Computed values

* hafnium disilicide (021)/RbSmS$_2$(0001) stack: r2SCAN+rVV10 (remark: this method failed a lab check: work of separation) work of separation W$_{sep}$ 0.31 J m-2
* EuBe$_2$P$_2$ (P-3m1): r²SCAN interband contribution to ε$_2$ at 0.5 eV 15, interband contribution to ε$_2$ at 0.75 eV 9.0, interband contribution to ε$_2$ at 1 eV 5.2, interband contribution to ε$_2$ at 1.25 eV 3.4, interband contribution to ε$_2$ at 1.5 eV 2.7, interband contribution to ε$_2$ at 2 eV 2.6
* CeAc2CoO6 (P21/c): r2SCAN+U nearest-neighbour bond length d(Co–O) 2.14 Å, nearest-neighbour bond length d(Ce–O) 2.23 Å, nearest-neighbour bond length d(Ac–O) 2.50 Å
* AuZn deposited on gallium nitride (000-1): r2SCAN with HSE06 band edges (remark: this method failed its lab check) φ$_{Bn}$ 1.79 eV, φ$_{Bp}$ 1.36 eV
* C14H8CuN8 (Cc): r2SCAN+rVV10 m$_h$* (∥ c) 3.3 m₀, m*$_h$,b 16 m₀
* BaMoTeO5F2 (P21/c): HSE calculated electronic band gap 3.9 eV
* NiRu$_3$Sb$_8$ (P2/m): r²SCAN EFG V$_{zz}$ (Ni) 2.38 ×10²¹ V/m², electric field gradient asymmetry η at the nickel nucleus 0.07, magnitude of the Ni quadrupole coupling constant 9.34 MHz, maximum nickel nuclear quadrupole resonance (NQR) frequency 4.67 MHz
* K$_2$BiSi$_3$O$_9$ (R3): r²SCAN ΔE$_{hull}$ 0.0 meV atom⁻¹, E$_{coh}$ per atom 5.40 eV per atom, ρ$_{calc}$ 3.61 g/cm3, energy of formation including the spin-orbit interaction -2.458 eV per atom
* Mg$_6$In$_5$Al (Immm): r²SCAN average volume per atom 22 Å^3/atom
* pyroxene NaGe$_2$VO$_6$, (110)-oriented surface, GeO termination above O, from the bulk band edges: r2SCAN+U surface IP 5.8 eV
* Ni$_2$PtAu (P4/nmm): r²SCAN number of 3d electrons per nickel atom in filled states 8.8, nickel 3d band centre (filled states only, Fermi level at zero) -1.88 eV, number of 5d electrons per platinum atom in filled states 9.0, platinum 5d band centre (filled states only, Fermi level at zero) -3.72 eV, number of 5d electrons per gold atom in filled states 9.7, gold 5d band centre (filled states only, Fermi level at zero) -4.63 eV
* CoCrWO6 (P42nm), at 600 K: r2SCAN+U percentage ratio of third-order to harmonic forces under classical thermal sampling 20, % of heat-carrying phonon scattering from 4ph processes 6, percentage contribution of tunneling to thermal conductivity 5
* MnAlO$_3$ (P-1): r2SCAN+U B/G 1.86, longitudinal speed of sound 8.89 km/s, transverse sound velocity 4.97 km/s, average acoustic velocity 5.54 km/s, Debye temperature θ$_D$ 781 K, minimum lattice contribution to the thermal conductivity 2.4 W/(m K)
* BaPt(SO$_4$)$_2$ (C2/m): HSE calculated direct gap E$_g$^dir 3.80 eV, calculated electronic band gap E$_g$ with SOC included 3.75 eV, calculated SOC-corrected minimum direct gap 3.75 eV
* Ruddlesden-Popper Sr$_2$CoO$_4$: r2SCAN+U mean net atomic charge of Sr from Bader analysis 1.60 e, mean net atomic charge of Co from Bader analysis 1.75 e, mean net atomic charge of O from Bader analysis -1.24 e
* L10 NiCu, dilute Mg impurity: r²SCAN (remark: it replaces Ni) ΔH$_{sol}$ at saturation 0.14 eV, volume change 5.0 Å³ per solute atom
* Lu$_2$SiO$_5$ (P2$_1$/c): r²SCAN elastic modulus c$_{11}$ 242 GPa, elastic modulus c$_{12}$ 127 GPa, elastic modulus c$_{13}$ 29.3 GPa, elastic modulus c$_{22}$ 300 GPa, elastic modulus c$_{23}$ 110 GPa, elastic modulus c$_{33}$ 208 GPa
* RbNaTeF$_6$ (P312): HSE calculated direct gap E$_g$^dir 5.39 eV, calculated electronic band gap E$_g$ with SOC included 5.14 eV, calculated SOC-corrected minimum direct gap 5.24 eV
* NiPdF$_6$ (R-3), (10-11)-oriented surface, a half-occupied layer of Ni termination above F, from the bulk band edges: HSE surface IP 10.6 eV
* Ag3VTe4 (P-43m): LDA lowest zone-center optical phonon frequency (negative if imaginary) 37.51 cm^-1
* LiPF$_6$ (R-3), p-type carriers: HSE06 + SOC (remark: The holes are so heavy that they may hop rather than move in bands, which the calculation assumes) maximum S²σ/τ at room temperature 9.4 ×10¹⁰ W/(m K² s), maximum S²σ/τ at 600 K 7.1 ×10¹⁰ W/(m K² s), maximum S²σ/τ at 900 K 5.6 ×10¹⁰ W/(m K² s)
* GeSi3 (P-4m2), (001) surface, ending in Si over Si and Si, from the bulk band edges: r²SCAN surface EA 4.4 eV
* YZrFe6B4 (Pmmm): r²SCAN elastic modulus c$_{11}$ 239 GPa, elastic modulus c$_{12}$ 144 GPa, elastic modulus c$_{13}$ 135 GPa, elastic modulus c$_{22}$ 348 GPa, elastic modulus c$_{23}$ 116 GPa, elastic modulus c$_{33}$ 369 GPa
* SrAuZn$_2$Al (I4mm): r²SCAN average volume per atom 21 Å^3/atom
* Sr9Sn3N2 (P-3m1): r²SCAN nearest-neighbour bond length d(Sr–N) 2.47 Å, nearest-neighbour bond length d(Sr–Sn) 3.70 Å
* CaY3Si8 (P-4m2), neutral Y vacancy (site 1 of 2), 24-atom cell, from the pure elements: r²SCAN (remark: doubtful) formation enthalpy 2.8 eV
* Y$_2$Pd$_3$AgAl$_4$ (P-4m2): r²SCAN EFG V$_{zz}$ (Y) 4.02 ×10²¹ V/m², electric field gradient asymmetry η at the yttrium nucleus 0.09
* BaY$_2$O$_4$ (Pnma): r²SCAN CBM effective mass 0.67 m₀
* yavapaiite-type SrGeP$_2$O$_8$ (C2/m), +0.5% [010] uniaxial strain: HSE06+BSE binding energy of the lowest Q = 0 exciton 1.219 eV, refractive index at λ = 589 nm from the Bethe–Salpeter equation 1.747
* glassy Ge–Te–Se (50 at.% Ge, 33 at.% Te and 17 at.% Se): r2SCAN+rVV10 (remark: a learned potential made the glass; this method failed its lab check; its conductivities tend to be low) κ at room temperature in the Allen-Feldman model 0.186 W/(m K), thermal diffusivity D at room temperature 0.133 mm²/s
* Hf$_2$Ti$_3$C$_4$ (C2/m): r²SCAN mean Hf Bader volume 15.1 Å^3, mean Ti Bader volume 8.8 Å^3, mean C Bader volume 13.4 Å^3
* CsRbYb$_2$P$_2$ (P4mm): r2SCAN+rVV10 shifted to the HSE06 gap calculated absorption threshold measured from the band-gap energy 0.15 eV, threshold energy for direct absorption of 10 per micrometer 1.80 eV, direct-transition absorption coefficient α(589 nm) 18 per μm, ideal solar conversion efficiency of a 0.5 micron thick PV cell without phonon-assisted absorption 26.5 %